Computed values

r2SCAN predicts that CaScMg4 (C2/m) has a resistivity × MFP, worst axis of 18.5 ×10⁻¹⁶ Ω m².

r2SCAN gives Ba6Pd2PtAg (R3) a Ba 5d projected DOS at the Fermi level (states/eV per Ba atom) of 0.68, a Pd 4d projected DOS at the Fermi level (states/eV per Pd atom) of 0.059, a Pt 5d projected DOS at the Fermi level (states/eV per Pt atom) of 0.059 and an Ag 4d projected DOS at the Fermi level (states/eV per Ag atom) of 0.014.

Eliashberg theory (on r²SCAN's linear response, with PBEsol's spin-orbit correction) gives Ir2B (P6_3/mmc) a γ (r2SCAN, with SOC correction if any) of 7.47 mJ/(mol K²), an anisotropic Migdal–Eliashberg critical temperature T_c (r²SCAN, SOC-corrected where applicable) of 4.4 K, an electron-phonon coupling constant λ of 0.71, an isotropic Eliashberg T_c of 4.0 K, a superconducting gap variation across the Fermi surface (r2SCAN, SOC-corrected where applicable) of 44 % and a clean-limit λ_L (r2SCAN, SOC-corrected where applicable) of 36 nm.

r2SCAN gives YbCdTiSbO7 (Imma) an enthalpy of formation of -2.51 eV atom⁻¹.

r2SCAN gives Sc5Ga4Al (P4/mmm) a bulk modulus B_0 of 83 GPa.

PBEsol gives LaScO2Te (I4mm) an enthalpy of formation of -2.87 eV atom⁻¹.

r²SCAN+rVV10 with HSE06 band edges gives a tetragonal WO3(001)/tetragonal Cu2ZnGeS4(001) junction a hole barrier from WO3 into Cu2ZnGeS4 of -1.61 eV and an electron barrier from Cu2ZnGeS4 into WO3 of -1.61 eV.

r²SCAN+rVV10 predicts that tetragonal AlInAs2(112) [zincblende (110)] grown on orthorhombic LaScO3(001) has a work of separation per unit area of 1.55 J/m², a shortest nearest-neighbour distance across the interface of 1.78 Å and an interface dipole of 1.67 eV.

r2SCAN gives SrCaPd2Ga4 (Amm2) a L* of 77, a CIELAB a* of 7, a yellowness (b*) of 1 and a metric chroma C*_ab of 7.

r²SCAN+rVV10 gives ThGeTe (I4/mmm) an enthalpy of formation of -1.15 eV atom⁻¹.

r²SCAN+U gives TiTa2O6 (P4_2/mnm) a magnitude of m_s(Ti) with SOC of 1.15 Bohr magnetons.

HSE06 predicts that UNiC2 (P4/nmm) has a calculated band gap of 0.00 eV.